crystal, symmetry, method, result
NH4CdCl3, Pnma, r²SCAN+rVV10, unit cell volume (36 atoms) 523.1 Å³
Li2CoTa3S7, Pm, r²SCAN+rVV10, unit cell volume (26 atoms) 438.6 Å³; volume per atom 16.87 Å³
BaAu2Se2, I4/mmm, PBE, unit-cell volume 248.7 Å³; number of formula units Z 2
Co5Ir3, C2/c, r2SCAN, unit-cell volume 392.0 Å³; number of formula units Z 4
Hf5Zr3S4, Cm, optPBE-vdW, volume of the conventional unit cell 479.0 Å³; number of atoms in the cell 24
Sc2Co3Ru, P6_3/mmc, r2SCAN, volume of the conventional unit cell 172.1 Å³; number of atoms in the cell 12
Li3Ru, Cmcm, r2SCAN, unit cell volume (Z = 4) 264.0 Å³
CaPt2Al, P4/mmm, r2SCAN, unit cell volume (Z = 1) 68.16 Å³; volume per atom 17.04 Å³